Computed values

r²SCAN gives Pd7V3 (C2/m, no. 12) a net moment of 0.00 μB/atom. r2SCAN+D4 predicts that Al_i (q = 0) in AlBrI2 (Cm, no. 8) (36-atom host supercell) has a net spin moment of the cell of 1 μB and a largest spin moment on one atom of 0.203 μB. r2SCAN, against HSE06's band edges predicts that Ti_i in zinc orthotitanate (Zn2TiO4) (P4322, no. 95) has a defect's deepest level, from the nearer band edge of 1.26 eV. r²SCAN predicts that ordered Sn1.5Si1.5N4 (C2, no. 5) (under uniaxial strain of +1.5% in the [001] direction) has a mean electron mass of 0.26 m_e.